At the r²SCAN level, SrZrTeO6 (P-31c) shows a one-dimensional rms displacement of Sr atoms at 298 K of 0.093 Å, a one-dimensional rms displacement of Zr atoms at 298 K of 0.085 Å, a one-dimensional rms displacement of Te atoms at 298 K of 0.070 Å and a one-dimensional rms displacement of O atoms at 298 K of 0.095 Å.